Computed values

Task: estimate the PET-OMAD-S (machine-learned potential) result for T2-MgAl2C2 in P-3m1.
Answer: Voigt–Reuss–Hill shear modulus 87.45 GPa, E$_{Hill}$ 216.7 GPa, C$_{11}$ 320.6 GPa, C$_{12}$ 87.77 GPa, C$_{13}$ 52.68 GPa and C$_{33}$ 237.6 GPa

Q: What does MACE-MPA-0 (machine-learned potential) give for Ca4Cu4TeSSe4 in P-1?
A: The Voigt–Reuss–Hill shear modulus is 22.79 GPa, the E$_{Hill}$ is 58.83 GPa, the Poisson's ratio (Voigt–Reuss–Hill average) is 0.290, the longitudinal wave speed c$_{L}$ in a polycrystal is 4.101 km s⁻¹, the isotropic aggregate V$_{S}$ is 2.228 km s⁻¹ and the Debye characteristic temperature from elastic data is 260.3 K.